First-principles data

r2SCAN meta-GGA gives K2BaCr2O8 (R-3m) a cell volume (hexagonal axes) of 605.3 Å³ and a number of formula units Z of 3.
r2SCAN meta-GGA predicts that PdPtAu2 (R-3m) has a cell volume (hexagonal axes) of 194.8 Å³ and a number of formula units Z of 3.